DFT results

Compound	Theory	Remark	Result
tetragonal TaO2(101)/hexagonal Nb2AlC(0001) junction, lattice match 2	r2SCAN+rVV10	-	work of separation 3.33 J m⁻²; d_min (film–substrate) 2.12 Å; contact potential Vc -0.937 eV
cubic LaS(100)/orthorhombic V3B4(001) junction	r2SCAN+rVV10	-	work of separation 2.27 J m⁻²; d_min (film–substrate) 2.35 Å; contact potential Vc -2.07 eV
P4/nmm CaHI(001) on P63/mmc BN(0001)	r2SCAN+rVV10	-	work of separation 0.252 J m⁻²; d_min (film–substrate) 3.61 Å; dipole-induced potential shift at the interface 0.261 eV
Ag(001) on an Al-terminated 211 MAX-structured Ti2AlN(0001) substrate	r2SCAN+rVV10	-	work of separation 2.35 J m⁻²; interfacial work of adhesion (bounded above by 2γ of the metal) 2.35 J m⁻²; Young's contact angle 35.4 degrees; interfacial distance 2.09 Å
orthorhombic LaYO3(001)/cubic ScNiSb(110) junction	r2SCAN+rVV10	-	work of separation 2.13 J m⁻²; d_min (film–substrate) 1.95 Å; dipole-induced potential shift at the interface -1.25 eV
NiAl(110) on a rock salt-structured NaF(001) substrate	r2SCAN+rVV10	this method failed a lab check: a work of adhesion's change between two substrates	work of separation 0.42 J m⁻²; interfacial work of adhesion (bounded above by 2γ of the metal) 0.42 J m⁻²; Young's contact angle 142 degrees
fcc Pt(110)/cubic CsPbCl3(100) junction, lattice match 4	r2SCAN+rVV10	this method failed a lab check: work of separation	work of separation 1.12 J m⁻²
F-43m GaN(110) on P21/c ZnAs2(010)	r2SCAN+rVV10	-	work of separation 0.67 J m⁻²; d_min (film–substrate) 1.88 Å; dipole-induced potential shift at the interface -0.53 eV